Ca2 Ga1 Ir2 Mg3 [Cm, No. 8] was studied in r²SCAN, where its minimum Ir–Ga interatomic distance equals 2.55 Å, its minimum Mg–Ir interatomic distance equals 2.64 Å and its minimum Ca–Ir interatomic distance equals 2.93 Å.
In3Ga4Sn [Pmmn] was studied in r²SCAN, where its minimum Ga–Ga interatomic distance equals 2.57 Å, its minimum In–Ga interatomic distance equals 2.90 Å and its minimum Ga–Sn interatomic distance equals 2.96 Å.
ScMgAgIn [F-43m] was studied in r²SCAN, where its minimum Mg–Ag interatomic distance equals 2.98 Å, its minimum Mg–In interatomic distance equals 2.98 Å and its minimum Sc–Ag interatomic distance equals 2.98 Å.
Within r²SCAN, Mo2 Ta5 [P$\bar{1}$, No. 2] is found to have a minimum Ta–Mo interatomic distance of 2.72 Å.
Within r²SCAN, Y3Ru2Hg [P4/mmm] is found to have a minimum Y–Ru interatomic distance of 2.91 Å and a minimum Y–Hg interatomic distance of 3.23 Å.
Within r²SCAN, Ga1 La5 [C2/m, No. 12] is found to have a minimum La–Ga interatomic distance of 3.20 Å and a minimum La–La interatomic distance of 3.55 Å.
La2Y2Sn2O [I4/mmm] was studied in r²SCAN, where its minimum Y–O interatomic distance equals 2.33 Å, its minimum La–O interatomic distance equals 3.08 Å and its minimum Y–Sn interatomic distance equals 3.25 Å.
Within r2SCAN+rVV10, C14H11N2O11Tb [P-1] is found to have a minimum H–O interatomic distance of 0.97 Å, a minimum H–C interatomic distance of 1.08 Å, a minimum C–O interatomic distance of 1.22 Å, a minimum N–C interatomic distance of 1.33 Å, a minimum C–C interatomic distance of 1.38 Å and a minimum Tb–O interatomic distance of 2.35 Å.
Rb3 Tb1 Te6 Y2 [C2/m, No. 12] was studied in r2SCAN+rVV10, where its minimum Y–Te interatomic distance equals 3.10 Å, its minimum Tb–Te interatomic distance equals 3.11 Å and its minimum Rb–Te interatomic distance equals 3.61 Å.
Within r2SCAN+rVV10, MgGa2Te4 [P-42m] is found to have a minimum Ga–Te interatomic distance of 2.65 Å and a minimum Mg–Te interatomic distance of 2.77 Å.
Within r²SCAN, Mg3 Sc1 [P6$_3$/mmc, No. 194] is found to have a minimum Mg–Mg interatomic distance of 3.15 Å and a minimum Sc–Mg interatomic distance of 3.15 Å.
Ga2 Ni1 Y1 [Cmcm, No. 63] was studied in r²SCAN, where its minimum Ni–Ga interatomic distance equals 2.46 Å and its minimum Y–Ni interatomic distance equals 2.86 Å.
Cu1 Pd2 Ta1 [Pmmn, No. 59] was studied in r²SCAN, where its minimum Ta–Pd interatomic distance equals 2.65 Å and its minimum Pd–Cu interatomic distance equals 2.71 Å.
Within r²SCAN, Ba2 In1 O6 Zr1 [Fm$\bar{3}$m, No. 225] is found to have a minimum Zr–O interatomic distance of 2.08 Å, a minimum In–O interatomic distance of 2.14 Å and a minimum Ba–O interatomic distance of 2.99 Å.
Within r2SCAN+rVV10, C8H12NNaO10 [P-1] is found to have a minimum O–H interatomic distance of 0.97 Å, a minimum C–H interatomic distance of 1.08 Å, a minimum C–O interatomic distance of 1.22 Å, a minimum O–N interatomic distance of 1.22 Å, a minimum C–C interatomic distance of 1.38 Å and a minimum Na–O interatomic distance of 2.30 Å.
garnet-type Na$_3$Sc$_2$V$_3$O$_{12}$ was studied in r²SCAN, where its minimum V–O interatomic distance equals 1.71 Å, its minimum Sc–O interatomic distance equals 2.10 Å and its minimum Na–O interatomic distance equals 2.49 Å.
Hf1 Ir1 O6 Y1 [P$\bar{3}$1c, No. 163] was studied in r²SCAN, where its minimum Ir–O interatomic distance equals 1.97 Å, its minimum Hf–O interatomic distance equals 2.08 Å and its minimum Y–O interatomic distance equals 2.29 Å.
Cu4NiGe2S7 [C2] was studied in r²SCAN, where its minimum Ge–S interatomic distance equals 2.22 Å, its minimum Cu–S interatomic distance equals 2.26 Å and its minimum Ni–S interatomic distance equals 2.26 Å.
Al1 Ga1 S1 Se1 [P3m1, No. 156] was studied in r2SCAN+rVV10, where its minimum Al–S interatomic distance equals 2.33 Å and its minimum Ga–Se interatomic distance equals 2.44 Å.
Within r²SCAN, Ba3 Ge4 Si2 [C2/m, No. 12] is found to have a minimum Ge–Si interatomic distance of 2.44 Å, a minimum Ba–Ge interatomic distance of 3.31 Å and a minimum Ba–Si interatomic distance of 3.34 Å.
KCr(CO3)2 [R-3] was studied in r2SCAN+U, where its minimum C–O interatomic distance equals 1.28 Å, its minimum Cr–O interatomic distance equals 1.99 Å and its minimum K–O interatomic distance equals 2.70 Å.
Ca5 Mn8 O24 Sr3 [P4/mmm, No. 123] was studied in r2SCAN+U, where its minimum Mn–O interatomic distance equals 1.87 Å, its minimum Ca–O interatomic distance equals 2.34 Å and its minimum Sr–O interatomic distance equals 2.43 Å.
Fe1 Sn1 W1 [F$\bar{4}$3m, No. 216] was studied in r²SCAN, where its minimum Fe–Sn interatomic distance equals 2.53 Å and its minimum W–Fe interatomic distance equals 2.53 Å.
Ba2Cu3P4 [Ibam] was studied in r²SCAN, where its minimum P–P interatomic distance equals 2.25 Å, its minimum Cu–P interatomic distance equals 2.32 Å and its minimum Ba–P interatomic distance equals 3.19 Å.
Within r²SCAN, Ac3 Cs1 F10 [Fm$\bar{3}$m, No. 225] is found to have a minimum Ac–F interatomic distance of 2.44 Å and a minimum Cs–F interatomic distance of 3.11 Å.
Within r2SCAN+U, Hf1 Mn1 O12 S3 [R3c, No. 161] is found to have a minimum S–O interatomic distance of 1.44 Å, a minimum Hf–O interatomic distance of 2.05 Å and a minimum Mn–O interatomic distance of 2.14 Å.
Co1 Fe3 Ni2 [Cmmm, No. 65] was studied in r²SCAN, where its minimum Fe–Co interatomic distance equals 2.44 Å and its minimum Fe–Ni interatomic distance equals 2.46 Å.
Au14 In1 Ni1 [Amm2, No. 38] was studied in r²SCAN, where its minimum Au–Au interatomic distance equals 2.84 Å, its minimum Ni–Au interatomic distance equals 2.84 Å and its minimum Au–In interatomic distance equals 2.86 Å.
Within r2SCAN+rVV10, CsTe2F9 [P-1] is found to have a minimum Te–F interatomic distance of 1.88 Å and a minimum Cs–F interatomic distance of 2.95 Å.
Within r²SCAN, Ir1 Ru3 Sc2 [P6$_3$/mmc, No. 194] is found to have a minimum Ru–Ru interatomic distance of 2.46 Å, a minimum Ru–Ir interatomic distance of 2.65 Å and a minimum Sc–Ru interatomic distance of 2.98 Å.
Within r²SCAN, Ba3Sr3Au4 [Amm2] is found to have a minimum Au–Au interatomic distance of 3.27 Å, a minimum Sr–Au interatomic distance of 3.27 Å and a minimum Ba–Au interatomic distance of 3.42 Å.
Within r²SCAN, apatite-type Sr$_5$(PO$_4$)$_3$Br is found to have a minimum P–O interatomic distance of 1.54 Å, a minimum Sr–O interatomic distance of 2.41 Å and a minimum Sr–Br interatomic distance of 3.16 Å.